## SnSb2Te4 [#166], +2.4% (0001) biaxial strain, out-of-plane dimension fixed
LDA results
strain energy per atom: 11.57 meV/atom
average in-plane stress (σxx + σyy)/2 (tensile > 0): 2.340 GPa

## Mg4(CN2)N2 [#62]
r2SCAN shifted to the HSE06 gap results
absorption threshold for vertical transitions at α = 1 μm⁻¹: 3.38 eV
computed absorption threshold measured from the band-gap energy: 0.16 eV
absorption threshold for vertical transitions at α = 10 μm⁻¹: 4.61 eV
direct absorption coefficient at 589 nm: 0.00 per μm
limiting efficiency of a 0.5-micrometre-thick solar cell based on the direct absorption spectrum: 1.8 %

## LiBi3O4Cl2 [Amm2]
r2SCAN shifted to the HSE06 gap+SOC results
absorption threshold for vertical transitions at α = 1 μm⁻¹: 3.73 eV
computed absorption threshold measured from the band-gap energy: 0.56 eV
absorption threshold for vertical transitions at α = 10 μm⁻¹: 4.31 eV
direct absorption coefficient at 589 nm: 0.00 per μm
limiting efficiency of a 0.5-micrometre-thick solar cell based on the direct absorption spectrum: 0.4 %

## Cu6GeSi [P4/mmm]
r²SCAN results
electron occupation of the 3d subshell per copper atom: 9.7
band center ε_3d − EF of occupied Cu states: -3.58 eV
electron occupation of the 4s subshell per germanium atom: 1.6
band center ε_4s − EF of occupied Ge states: -9.11 eV
electron occupation of the 4p subshell per germanium atom: 3.4
band center ε_4p − EF of occupied Ge states: -4.30 eV

## C2 Ni5Ge3(100)/P-6m2 TaN(10-10)
r2SCAN+rVV10 results
ideal work of separation (W_sep): 2.40 J/m2
minimum distance across the interface d_min: 1.88 angstrom
ΔΦ (Ni5Ge3 relative to TaN): -0.60 eV

## NbRhAs2 [#62]
r²SCAN results
electron occupation of the 4p subshell per arsenic atom: 3.4
band center ε_4p − EF of occupied As states: -4.17 eV

## Heusler TiNi2Ga [#225]
HSE06 results
remark: without LO-TO splitting
maximum zone-center phonon frequency (no LO-TO splitting): 254 1/cm

## Mn2CoInC [#123]
r²SCAN results
average interband dielectric loss factor ε″ over the 800–2500 nm band: 28